First-principles data

NbW [Pm-3m] | PBEsol | D(E) averaged from about 0.4 eV below to about 0.4 eV above E_F 0.626 states/eV per atom | frequency of the highest optical mode at Γ in the computed cell 237.4 cm⁻¹ | ΔH_mix from the Im-3m end members Nb and W -45.55 meV atom⁻¹
Nb3Sb [P42/mmc], under -2.4% of biaxial strain in the (001) plane | r2SCAN+SOC | D(E) averaged from about 0.4 eV below to about 0.4 eV above E_F 0.491 states/eV per atom
Hf3WC4 [R-3m, No. 166], neutral V_{W} center, 32-atom cell | PBEsol | D(E) averaged from about 0.4 eV below to about 0.4 eV above E_F 0.250 states/eV per atom
Ag5Pb2O6 [P-31m, No. 162], +2.25% shear strain between [0001] and [11-20] | PBEsol | D(E) averaged from about 0.4 eV below to about 0.4 eV above E_F 0.110 states/eV per atom | strain energy 0.199 meV atom⁻¹ | shear stress 0.188 GPa
Nb6IrAu [Pm-3, No. 200], 1 + 1 superlattice | SCAN | D(E) averaged from about 0.4 eV below to about 0.4 eV above E_F 0.841 states/eV per atom
awaruite (Ni3Fe) | PBEsol | D(E) averaged from about 0.4 eV below to about 0.4 eV above E_F 0.887 states/eV per atom | DOS spin polarization near E_F -60.38 % | largest atomic spin magnetic moment 2.828 μ_B [measured: ordered moment = 2.97 μB (Cu3Au type (L1_2), for Fe, 298 K, neutron diffraction and magnetization)]
SnSiGe2 [P3m1, No. 156], neutral V_{Ge} center (site 2 of 4), 32-atom cell | PBE | D(E) averaged from about 0.4 eV below to about 0.4 eV above E_F 0.216 states/eV per atom
SrEu [Cmmm, No. 65], +1.5% shear strain between [010] and [001] | r2SCAN | D(E) averaged from about 0.4 eV below to about 0.4 eV above E_F 1.478 states/eV per atom | largest atomic spin magnetic moment 7.296 μ_B
Mg2AgRh [Fm-3m, No. 225] | BLYP | D(E) averaged from about 0.4 eV below to about 0.4 eV above E_F 0.403 states/eV per atom | ΔH_mix relative to MgRh (Pm-3m) and MgAg (Pm-3m) -25.50 meV atom⁻¹
In [Im-3m] | PBE | D(E) averaged from about 0.4 eV below to about 0.4 eV above E_F 0.479 states/eV per atom
Hf3ZrN4 [Pm-3m, No. 221] | SCAN | D(E) averaged from about 0.4 eV below to about 0.4 eV above E_F 0.293 states/eV per atom
Ta3Nb2C5 [R-3m], Hf substituting for Nb, 25% Hf | LDA | D(E) averaged from about 0.4 eV below to about 0.4 eV above E_F 0.307 states/eV per atom